r2SCAN meta-GGA gives PdNb3 in No. 223 a rigidity modulus of 76 GPa and an E of 202 GPa.

r2SCAN meta-GGA predicts that Ba2VO3(PO4) in Cm has an energy spacing of the two uppermost valence bands of 0.22 eV.

r²SCAN with HSE06 band edges gives Pm incorporated on the Li sublattice in lithium hydride (LiH) in No. 225 a N_unpaired (excluding 4f, q = +2) of 0.00, a N_unpaired (excluding 4f, q = +1) of 1 and a N_unpaired (excluding 4f, q = 0) of 2.

r²SCAN+D3(BJ) predicts that NbHfSe4 in No. 10 has a density of electronic states g(E) within roughly 0.4 eV on either side of the Fermi level of 0.436 states/eV per atom.

r²SCAN+rVV10 with HSE06 band edges gives a Te-on-Hg antisite in Cd3HgTe4 in No. 121 (in the growth limit that most favours this defect) (remark: further charges may be stable) a formation energy in the +2 charge state with the Fermi level at the valence band maximum of 0.96 eV, a formation energy in the +1 charge state with the Fermi level at the valence band maximum of 1.06 eV, a formation energy in the 0 charge state with the Fermi level at the valence band maximum of 1.44 eV, a formation energy in the -1 charge state with the Fermi level at the valence band maximum of 2.61 eV and a formation energy in the -2 charge state with the Fermi level at the valence band maximum of 3.70 eV.

r2SCAN meta-GGA predicts that TaVCO in No. 187 has a formation energy of -0.94 eV atom⁻¹.

r2SCAN meta-GGA gives Cr2MnMgSe6 in No. 146 a plasma frequency of 0.32 eV, a root-mean-square Fermi velocity of 1.78 ×10⁵ m/s, a product of resistivity and mean free path of 953 ×10⁻¹⁶ Ω m², a lowest free-carrier plasma energy of 0.32 eV, a maximum plasma frequency of 0.33 eV and a ρ_0λ along the best axis of 928 ×10⁻¹⁶ Ω m².

DFT (PBEsol) gives AuNbTaHf in No. 139 a formation energy of -0.19 eV atom⁻¹.

r2SCAN meta-GGA predicts that LaRh4Bi in F-43m has an optical reflectivity R at 450 nm of 53 %, an optical reflectivity R at 550 nm of 67 %, an optical reflectivity R at 633 nm of 68 % and an optical reflectivity R at 650 nm of 67 %.

r2SCAN meta-GGA predicts that PdCo2Hf3 in No. 123 has a per-atom electron population of the occupied Hf(5d) states of 3.1, an E_F-referenced center of mass of the occupied Hf 5d partial DOS of -2.66 eV, a per-atom electron population of the occupied Co(3d) states of 7.7, an E_F-referenced center of mass of the occupied Co 3d partial DOS of -2.60 eV, a per-atom electron population of the occupied Pd(4d) states of 9.2 and an E_F-referenced center of mass of the occupied Pd 4d partial DOS of -3.99 eV.

DFT (PBEsol) gives InCo2Zr in No. 71 an average volume per atom of 14.8 Å³ per atom.

r²SCAN+rVV10 predicts that Zn3Au2 in No. 164 has a current spin polarization P (majority minus minority) of 0.00 %, a r.m.s. velocity on the Fermi surface of 11.59 10⁵ m/s, a minimum plasma energy ħω_p over all directions of 7.21 eV, a ρλ product of 9.9 10⁻¹⁶ Ω m², a ρλ along the best axis of 9.5 10⁻¹⁶ Ω m² and a highest ρλ among the transport axes of 10.8 10⁻¹⁶ Ω m².